Simulation summary

LiB$_2$C$_2$ [Pbcn] was studied in r2SCAN, where its density of C p states at the Fermi level equals 0.181 per eV per atom of any kind.